Computed values

Task: estimate the r²SCAN result for PrSc(BO3)2 (R-3).
Answer: unit cell volume (hexagonal axes, Z = 3) 350.4 Å³

Task: estimate the r²SCAN result for In7AlN8 (P3m1).
Answer: unit cell volume 239.0 Å³ and number of formula units Z 1

Q: What does r²SCAN give for EuF7RbZr (Cmcm)?
A: The volume of the conventional unit cell (Z = 4) is 718.8 Å³.

Task: estimate the PBE result for Co3MoRu3W (P-6m2).
Answer: unit cell volume 104.4 Å³, number of atoms in the cell 8 and volume per atom 13.05 Å³

Q: What does r2SCAN+U give for GeMgNiO4 (Imma)?
A: The unit cell volume (Z = 4) is 288.7 Å³.

Q: What does r2SCAN+rVV10 give for BrDyI3In (Pc)?
A: The unit-cell volume is 483.7 Å³ and the number of atoms in the cell is 12.

Task: estimate the PBEsol result for NaAgF2 (P63/mmc).
Answer: conventional cell volume (Z = 2) 105.2 Å³ and volume per atom 13.15 Å³

Task: estimate the PBEsol result for IrMg2O6Zn (R3).
Answer: cell volume (hexagonal axes, 30 atoms) 313.6 Å³

Task: estimate the HSEsol result for As3Mg4N9Zn2 (Cmc21).
Answer: unit cell volume (72 atoms) 833.0 Å³

Task: estimate the r²SCAN result for Mo15Se19 (R-3c).
Answer: cell volume (hexagonal axes) 4765 Å³ and number of formula units Z 6

Task: estimate the CHGNet 0.3.0 (machine-learned potential) result for rocksalt OSr.
Answer: cell volume V 141.0 Å³, number of formula units Z 4 and volume per atom 17.62 Å³

Task: estimate the r2SCAN+rVV10 result for BiBrTe (P63mc).
Answer: volume of the unit cell (Z = 2) 211.2 Å³

Q: What does r²SCAN give for NiRu2 (Cmcm)?
A: The volume of the unit cell is 150.1 Å³ and the number of formula units Z is 4.

Q: What does r2SCAN+rVV10 give for Ba5In2Sb6 (Pbam)?
A: The volume of the conventional unit cell is 988.3 Å³ and the number of atoms in the cell is 26.

Q: What does PET-OMat-S (machine-learned potential) give for C2HfNb (R3m)?
A: The volume of the conventional unit cell (hexagonal axes) is 147.3 Å³ and the number of atoms in the cell is 12.

Task: estimate the PBEsol result for Cd2La3LiPd3 (Amm2).
Answer: conventional cell volume (18 atoms) 407.8 Å³ and volume per atom 22.65 Å³

Q: What does PBE give for Cl4K3Na (Pm-3m)?
A: The cell volume is 243.9 Å³ and the number of atoms in the cell is 8.

Q: What does PBEsol give for AlGaPSb (R3m)?
A: The unit-cell volume (hexagonal axes) is 294.5 Å³ and the number of atoms in the cell is 12.

Task: estimate the r²SCAN result for Sc2Si2Y (Pmc21).
Answer: conventional cell volume (Z = 2) 208.7 Å³

Q: What does r²SCAN give for Ru2Si4Y3 (C2/m)?
A: The conventional cell volume is 337.9 Å³ and the number of formula units Z is 2.

Q: What does r2SCAN+U give for Cu2Ni2O5 (P2/m)?
A: The cell volume is 171.5 Å³, the number of formula units Z is 2 and the volume per atom is 9.530 Å³.

Task: estimate the r²SCAN result for CGe2Mn2Sc2 (C2/m).
Answer: volume of the unit cell (14 atoms) 213.9 Å³ and volume per atom 15.28 Å³

Q: What does PBEsol give for Al3GaN4 (I-42m)?
A: The conventional cell volume (16 atoms) is 171.1 Å³ and the volume per atom is 10.70 Å³.

Q: What does PBE give for BiFeKO6Ta (P4mm)?
A: The unit cell volume (Z = 1) is 164.0 Å³.